DFT (r2SCAN) predicts that Na2HPO4 in P21/c, no. 14 has a vibrational free energy F_vib at T = 50 K of 106 meV per atom, a vibrational free energy F_vib at T = 100 K of 104 meV per atom, a vibrational free energy F_vib at T = 200 K of 95 meV per atom, a vibrational free energy F_vib at T = 298 K of 79 meV per atom, a vibrational free energy F_vib at T = 600 K of 1 meV per atom and a vibrational free energy F_vib at T = 1000 K of -153 meV per atom. HSE06+D3 gives BiAs3Te6 in R3m, no. 160 (remark: without spin-orbit coupling) a calculated Eg of 0.4 eV. DFT (r2SCAN) gives titanium indium carbide (Ti9In3C2) in P-3m1, no. 164 a N_3d(EF) of Ti in states/(eV·Ti atom) of 1.00, a N_5s(EF) of In in states/(eV·In atom) of 0.003, a N_5p(EF) of In in states/(eV·In atom) of 0.069 and a N_2p(EF) of C in states/(eV·C atom) of 0.036. r²SCAN with spin–orbit coupling gives holes in MgZnO2 in I-42d a thermoelectric power at room temperature and a carrier density of 1e+18 cm⁻³ of 709 μV/K, a thermoelectric power at room temperature and a carrier density of 1e+19 cm⁻³ of 512 μV/K, a thermoelectric power at room temperature and a carrier density of 1e+20 cm⁻³ of 322 μV/K and a thermoelectric power at room temperature and a carrier density of 1e+21 cm⁻³ of 164 μV/K. hybrid DFT (HSE06) gives MgZnMnO4 in Imma a calculated direct gap Eg^dir of 3.32 eV. rev-vdW-DF2 predicts that ordered Hf0.5Zr0.5O2 in P-4m2, no. 115 (-1.2% isotropic strain within the (001) plane) has a mean atomic volume of 11 Å3/atom. DFT (r2SCAN) predicts that Nb2Rh3Zn intermetallic in P4/mmm, no. 123 has a minimum rhodium–zinc bond distance d_min of 2.61 Å and a minimum niobium–rhodium bond distance d_min of 2.73 Å. DFT (r2SCAN) gives Ca2Pt2Zn intermetallic in C2/c, no. 15 a CIE 1976 lightness of 74, a colour parameter a* of 2, a CIE b* of 3 and a chroma in the CIE L*a*b* colour space of 3.